We ran DFT-r2SCAN on Cu2CoS3 [Pmmn, #59] (-0.5% uniaxial deformation along [001]) and found that its density of states within about 0.4 eV of the Fermi level is 0.580 states/eV per atom.